DFT results

* Pd4MgCa2Sb3 (space group P-4m2, No. 115): DFT (r2SCAN) ⟨q_Bader⟩(Ca) 1.45 e, ⟨q_Bader⟩(Mg) 1.54 e, ⟨q_Bader⟩(Pd) -0.92 e, ⟨q_Bader⟩(Sb) -0.25 e
* CdMg5S6 (space group C2/m, No. 12), cadmium antisite on the magnesium site, 4g site at (0, 0.33, 0), under growth conditions most favorable to the defect: r²SCAN with HSE06 band edges E_f(q = +2, EF = E_VBM) 0.88 eV, E_f(q = 0, EF = E_VBM) 0.31 eV
* Ga2SnTe (space group I-42d), gap: own, wavelength: 589, thickness: 500: DFT (r2SCAN) theoretical absorption onset offset E_onset − Eg 0.09 eV, theoretical EP at the smallest direct gap 5.16 eV, n(589 nm) 4.62, birefringence Δn at 589 nm 0.009
* C32H26Mn2N4O10 (space group P-1, No. 2): r²SCAN+rVV10 C11 23.9 GPa, C12 18.1 GPa, C13 15.0 GPa, C22 28.0 GPa, C23 21.7 GPa, C33 32.1 GPa
* RhSF (space group P21/c, No. 14): DFT (r2SCAN) ΔEf -1.1 eV/atom
* NbSr2O4 (space group I4/mmm, No. 139), zirconium on the niobium site, 1-in-5 replacement: DFT-PBEsol substitution energy E_sub -2.1 eV
* CsCuO (space group Cmcm), at 300 K: r²SCAN+rVV10 lattice thermal conductivity along the a axis 1.3 W/mK, κph ∥ b 0.80 W/mK, κph ∥ c 2.5 W/mK
* Ag5Pt5Sr2 (space group Pmmm, No. 47), lithium on the silver site (12-fold site), 1-in-10 replacement: DFT (r2SCAN) lattice constant a 4.484 angstrom, unit-cell edge length b 5.512 angstrom, unit cell dimension c 9.532 angstrom, average distance from the impurity site to the 12 nearest atoms 2.951 angstrom, atomic volume change ΔΩ/Ω0 -0.887 %
* Mg2Y13 (space group P-1, No. 2): DFT (r2SCAN) zz component of the Mg electric-field-gradient tensor in its principal axis system 0.35 ×10²¹ V/m², η of the EFG at Mg 0.98, Mg NQCC (absolute value) 1.68 MHz, highest nuclear quadrupole resonance frequency of magnesium 0.445 MHz
* Nb3Ta2 (space group C2/m, No. 12): DFT (r2SCAN) ε2 at 3 eV excluding the intraband (Drude) term 19, ε2 at 5 eV excluding the intraband (Drude) term 22
* Ga2NbHf (space group Amm2, No. 38): DFT (r2SCAN) electronic density of states N(EF) with SO coupling 0.49 per eV per atom
* SnAsN (space group P21/c, No. 14): r²SCAN+rVV10 closest N–N contact distance 1.10 angstrom, shortest Sn–As bond length 2.75 angstrom
* MoSnS4, two-dimensional crystal: optPBE-vdW conduction band minimum below the vacuum level 6.0 eV
* InAuAg (space group I4mm, No. 107): DFT (r2SCAN) DOS at the Fermi level 0.28 per eV per atom
* HfZr2TiO8 (space group C222), +3% biaxial strain in the (010) plane: WC theoretical lowest direct bandgap 2.712 eV
* AlZrAu2 (space group Fm-3m, No. 225): DFT (r2SCAN) mean atomic volume 18 Å3/atom